Q: What does DFT (PBEsol) give for AlIn₄P₃Sb₂ (Imm2) (pressurized to 6 GPa) (remark: without LO-TO splitting)?
A: The top optical phonon is 417 cm-1.

Task: estimate the r2SCAN+rVV10 result for Pm-3m Ti3AlN(110) on P63/mcm Zr5Al3C(10-10).
Answer: work of separation 3.68 J/m², shortest distance across 2.64 Å and contact potential -0.63 eV

Q: What does PET-MAD-S 1.6 (machine-learned potential) give for WMgS₄ (P2/c) (biaxial ε∥ = -4.5%, (100) plane) (remark: without LO-TO splitting)?
A: The top optical phonon is 474 cm-1.

Task: estimate the r2SCAN + SOC result for electrons in Cu2ZnSiTe2Se2 (Fmm2) (remark: The undoped crystal's own electrons and holes change the coefficient by 10 μV/K or more up to 10¹⁸ per cm³ at 600 K and up to 10¹⁹ at 900 K, and the second set's often at heavier doping and lower temperature too. Those values hang on the gap, and on giving electrons and holes the same relaxation time. r2SCAN usually makes a gap too narrow. HSE06 gives these bands a gap of 0.85 eV).
Answer: Seebeck coefficient at 300 K (doping 1e+18 per cm³) -321 μV/K, Seebeck coefficient at 300 K (doping 1e+19 per cm³) -146 μV/K and Seebeck coefficient at 300 K (doping 1e+20 per cm³) -51 μV/K

Q: What does r2SCAN+U give for MnNiDy₂O₆ (P2₁/c) (evaluated at temperature T = 600 K)?
A: The frequency below which heat is carried (50%) is 59 cm-1 and the frequency below which heat is carried (90%) is 216 cm-1.

Q: What does optPBE-vdW give for a (11-20) film of Pt2Ag (about 12 Å thick ({110} on the underlying cubic axes), with Cu for the outermost Ag)?
A: The density of states within about 0.2 eV of the Fermi level is 1.162 states/eV per atom.

Task: estimate the hybrid DFT (HSE06) result for Sc3As2S (Immm) (at 10 GPa).
Answer: lowest optical phonon at the zone centre (negative if imaginary) 117.2 cm⁻¹

Q: What does DFT (r2SCAN) give for AuPd₂Zr (I4/mmm)?
A: The energy of formation is -0.75 eV/atom.

Q: What does rigid-ion Morse (force field) give for n = 3 Ruddlesden–Popper Ti₃Sr₄O₁₀ (biaxial ε∥ = +1%, (001) plane)?
A: The volume is 13.0 Å³/atom.

Task: estimate the r2SCAN shifted to the HSE06 gap result for orthorhombic niobium oxide phosphate (Pnma).
Answer: refractive index at long wavelengths 1.89, electronic permittivity 3.56, refractive index at 589 nm 1.95, birefringence at long wavelengths 0.063, birefringence at 589 nm 0.077 and Abbe number 19

Q: What does r2SCAN+D3(BJ) give for LiCdBr3 (C2/m)?
A: The volume is 29.0 Å³/atom.

Q: What does DFT (r2SCAN) give for WMoO6 (R3m) (remark: signs depend on the cell's orientation)?
A: The second-harmonic coefficient (d33) is 26.7 pm/V, the second-harmonic coefficient (d31) is 25.5 pm/V and the second-harmonic coefficient (d22) is 15.2 pm/V.